First-principles data

Crystal & Symmetry & Method & Result \\
\hline
AuSrTeF & P4/nmm & LDA & CBM effective mass 0.15 m_e \\
La2Ga3Si (lanthanum gallium silicide) & Fmmm & r2SCAN & resistivity–mean free path product along the worst axis 29.5 ×10⁻¹⁶ Ω m² \\
P-3m1 MgCl2(0001) on P-3m1 Ba5Ta4O15(0001) & - & r²SCAN+rVV10 with HSE06 band edges & VBO (MgCl2 − Ba5Ta4O15) -3.02 eV; CBO (MgCl2 − Ba5Ta4O15) -0.362 eV \\
VW2Se6 (vanadium tungsten selenide) & P-31m & LDA & enthalpy of formation -0.49 eV atom⁻¹ \\